First-principles data

We ran r2SCAN on YbPt2B (P6_222) and found that its ΔE_hull is 0.0 meV/atom, its E_coh is 5.88 eV per atom, its N(EF) is 1.35 per eV per atom, its bare electronic specific heat coefficient γ is 12.72 mJ/(mol K²), its crystal density is 14.84 g/cc and its DFT+SOC formation energy is -0.983 eV per atom.
When VRhIr6 (P4/mmm) is calculated with r2SCAN, the ΔE_hull is 25 meV/atom, the E_coh is 6.87 eV per atom, the N(EF) is 0.86 per eV per atom, the bare electronic specific heat coefficient γ is 16.24 mJ/(mol K²), the crystal density is 19.45 g/cc and the DFT+SOC formation energy is -0.270 eV per atom.
We ran r2SCAN+rVV10 on Rb2U2ZrSe6 (C2/m) and found that its ΔE_hull is 9 meV/atom, its E_coh is 4.87 eV per atom, its N(EF) is 0.10 per eV per atom, its bare electronic specific heat coefficient γ is 2.5 mJ/(mol K²), its crystal density is 5.67 g/cc and its DFT+SOC formation energy is -1.597 eV per atom.
We ran PBEsol+DMFT on 1T-VSeS (P3m1) (superlattice with a 1 + 1 repeat) and found that its γel is 9.738 mJ/(mol K²).
We ran r2SCAN+U on K2MnF5·H2O (P2_1/m) and found that its vibrational contribution to the entropy at 50 K is 32 J/(mol K), its vibrational contribution to the entropy at 100 K is 92 J/(mol K), its vibrational contribution to the entropy at 200 K is 197 J/(mol K), its vibrational contribution to the entropy at 298 K is 276 J/(mol K), its vibrational contribution to the entropy at 600 K is 434 J/(mol K) and its vibrational contribution to the entropy at 1000 K is 560 J/(mol K).
We ran r2SCAN on SrAgGa (P-6m2) and found that its ΔE_hull is 59 meV/atom, its E_coh is 2.89 eV per atom, its N(EF) is 0.57 per eV per atom, its bare electronic specific heat coefficient γ is 4.05 mJ/(mol K²) and its crystal density is 5.70 g/cc.
We ran r2SCAN+rVV10 on YSc3Sb4 (Cmmm) and found that its ΔE_hull is 14 meV/atom, its E_coh is 4.71 eV per atom, its N(EF) is 0.14 per eV per atom, its bare electronic specific heat coefficient γ is 2.64 mJ/(mol K²), its crystal density is 5.62 g/cc and its DFT+SOC formation energy is -1.187 eV per atom.
We ran r2SCAN, quasi-harmonic to first order, at constant pressure, with the electrons' part, if any on CaSnN2 (R-3m) and found that its CP (r²SCAN, T = 300 K) is 80.8 J/(mol K).
We ran PBEsol, quasi-harmonic to first order, at constant pressure, with the electrons' part, if any on C15 CaNi2 (Fd-3m) and found that its isobaric heat capacity Cp at 300 K (PBEsol) is 73.5 J/(mol K).
When Hf2Ti3In2 (C2/m) is calculated with r2SCAN, the ΔE_hull is 62 meV/atom, the E_coh is 4.66 eV per atom, the N(EF) is 0.64 per eV per atom, the bare electronic specific heat coefficient γ is 10.50 mJ/(mol K²), the crystal density is 8.67 g/cc and the DFT+SOC formation energy is -0.149 eV per atom.
We ran r2SCAN on ordered Hf0.75Ti0.25O2 (P-1) and found that its vibrational contribution to the entropy at 50 K is 3.0 J/(mol K), its vibrational contribution to the entropy at 100 K is 12.6 J/(mol K), its vibrational contribution to the entropy at 200 K is 34.5 J/(mol K), its vibrational contribution to the entropy at 298 K is 54.6 J/(mol K), its vibrational contribution to the entropy at 600 K is 99.0 J/(mol K) and its vibrational contribution to the entropy at 1000 K is 135.3 J/(mol K).
We ran r2SCAN on LaPdZn (P-62m) and found that its ΔE_hull is 12 meV/atom, its E_coh is 3.88 eV per atom, its N(EF) is 0.67 per eV per atom, its bare electronic specific heat coefficient γ is 4.71 mJ/(mol K²) and its crystal density is 7.89 g/cc.
When Se52Si48 glass is calculated with r2SCAN+rVV10 (remark: a learned potential made the glass), the vibrational entropy S_vib at 300 K is 3.73 k_B per atom and the zero-point energy is 44.0 meV/atom.
When K4PuF10 (I4/m) is calculated with r2SCAN, the ΔE_hull is 36 meV/atom, the E_coh is 4.07 eV per atom, the N(EF) is 0.38 per eV per atom, the bare electronic specific heat coefficient γ is 13.5 mJ/(mol K²), the crystal density is 3.77 g/cc and the DFT+SOC formation energy is -3.064 eV per atom.
We ran PBEsol+DMFT on NbAuAl (I4mm) and found that its γel is 5.358 mJ/(mol K²).
When EuY3 (Imm2) is calculated with r2SCAN, the ΔE_hull is 26 meV/atom, the E_coh is 3.61 eV per atom, the N(EF) is 0.66 per eV per atom, the bare electronic specific heat coefficient γ is 6.20 mJ/(mol K²) and the crystal density is 4.98 g/cc.
When Ba5Ni (Cm) is calculated with r2SCAN, the ΔE_hull is 86 meV/atom, the E_coh is 2.39 eV per atom, the N(EF) is 0.36 per eV per atom, the bare electronic specific heat coefficient γ is 5.04 mJ/(mol K²) and the crystal density is 3.89 g/cc.
We ran r2SCAN on BiIn2RuO8 (Cmmm) and found that its Cv (T = 50 K) is 40 J/(mol K), its Cv (T = 100 K) is 100 J/(mol K), its Cv (T = 200 K) is 186 J/(mol K), its Cv (T = 298 K) is 233 J/(mol K), its Cv (T = 600 K) is 278 J/(mol K) and its Cv (T = 1000 K) is 292 J/(mol K).
We ran r2SCAN on TaV2Mo8 (C2/m) and found that its ΔE_hull is 27 meV/atom, its E_coh is 5.77 eV per atom, its N(EF) is 0.50 per eV per atom, its bare electronic specific heat coefficient γ is 13.1 mJ/(mol K²), its crystal density is 10.31 g/cc and its DFT+SOC formation energy is -0.101 eV per atom.
When Yb4AmO(BO3)3 (Cm) is calculated with r2SCAN, the ΔE_hull is 6 meV/atom, the E_coh is 6.29 eV per atom, the N(EF) is 0.90 per eV per atom, the bare electronic specific heat coefficient γ is 38.2 mJ/(mol K²), the crystal density is 8.03 g/cc and the DFT+SOC formation energy is -3.096 eV per atom.
We ran r2SCAN on half-Heusler GdNiBi and found that its Cv (T = 50 K) is 32.7 J/(mol K), its Cv (T = 100 K) is 58.8 J/(mol K), its Cv (T = 200 K) is 70.2 J/(mol K), its Cv (T = 298 K) is 72.6 J/(mol K), its Cv (T = 600 K) is 74.4 J/(mol K) and its Cv (T = 1000 K) is 74.7 J/(mol K).
When C8H16Ba2O14 (P-1) is calculated with r2SCAN+rVV10, the vibrational contribution to the entropy at 50 K is 56 J/(mol K), the vibrational contribution to the entropy at 100 K is 168 J/(mol K), the vibrational contribution to the entropy at 200 K is 372 J/(mol K), the vibrational contribution to the entropy at 298 K is 540 J/(mol K), the vibrational contribution to the entropy at 600 K is 944 J/(mol K) and the vibrational contribution to the entropy at 1000 K is 1320 J/(mol K).
When A15 Mo3Ge (Pm-3n) is calculated with PET-OMAD-S (machine-learned potential), the mean coefficient of linear thermal expansion at T = 300 K is 6.370 ppm/K, the thermodynamic Grüneisen parameter γth at 300 K is 1.719, the Cp at 300 K is 93.20 J/(mol K) and the absolute entropy at 298.15 K is 112.84 J/(mol K).
We ran PET-OMat, anharmonic (SCPH), at 300 K, on a structure that the potential relaxed and DFT didn't on In2Ti2O7 (C2/m) (temperature: 300) and found that its mean atomic volume at 300 K by SCPH with a machine-learned force field (MLFF) is 14.28 Å³ per atom and its MLP-based SCPH phonon entropy Sph at 300 K is 224 J/(mol K).
We ran r2SCAN on Ca2GaGeN (P21/m) and found that its vibrational contribution to the entropy at 50 K is 12.0 J/(mol K), its vibrational contribution to the entropy at 100 K is 44.5 J/(mol K), its vibrational contribution to the entropy at 200 K is 103.5 J/(mol K), its vibrational contribution to the entropy at 298 K is 146.0 J/(mol K), its vibrational contribution to the entropy at 600 K is 227.5 J/(mol K) and its vibrational contribution to the entropy at 1000 K is 290.0 J/(mol K).
We ran PBEsol+DMFT on V4CrCo3 (P4/mmm) (+1% isotropic strain within the (001) plane) and found that its γel is 75.432 mJ/(mol K²).
When Y2NiGe4 (Amm2) is calculated with r2SCAN, the ΔE_hull is 0.0 meV/atom, the E_coh is 4.78 eV per atom, the N(EF) is 0.32 per eV per atom, the bare electronic specific heat coefficient γ is 5.25 mJ/(mol K²) and the crystal density is 6.49 g/cc.
We ran r2SCAN on Ga2(SeO4)3 (R-3) and found that its vibrational contribution to the entropy at 50 K is 26 J/(mol K), its vibrational contribution to the entropy at 100 K is 87 J/(mol K), its vibrational contribution to the entropy at 200 K is 216 J/(mol K), its vibrational contribution to the entropy at 298 K is 325 J/(mol K), its vibrational contribution to the entropy at 600 K is 566 J/(mol K) and its vibrational contribution to the entropy at 1000 K is 768 J/(mol K).
We ran PET-OMAD-S (machine-learned potential) on PtO (P4_2/mmc) and found that its mean coefficient of linear thermal expansion at T = 300 K is 5.237 ppm/K, its thermodynamic Grüneisen parameter γth at 300 K is 1.201, its Cp at 300 K is 38.30 J/(mol K) and its absolute entropy at 298.15 K is 43.92 J/(mol K).
When W3Ga (Pm-3n) is calculated with PBEsol, the wavenumber of the lowest-lying optical phonon at the Brillouin zone centre (negative if imaginary) is 115.0 1/cm, the mean coefficient of linear thermal expansion at T = 300 K is 5.929 ppm/K, the thermodynamic Grüneisen parameter γth at 300 K is 1.897, the Cp at 300 K is 96.28 J/(mol K) and the absolute entropy at 298.15 K is 131.92 J/(mol K).
When BaHfSb2 (R-3m) is calculated with r2SCAN+rVV10, the ΔE_hull is 8 meV/atom, the E_coh is 4.55 eV per atom, the N(EF) is 0.17 per eV per atom, the bare electronic specific heat coefficient γ is 1.64 mJ/(mol K²), the crystal density is 7.30 g/cc and the DFT+SOC formation energy is -0.934 eV per atom.
When CdGdNiGe2 (F222) is calculated with PBEsol+DMFT, the γel is 3.190 mJ/(mol K²).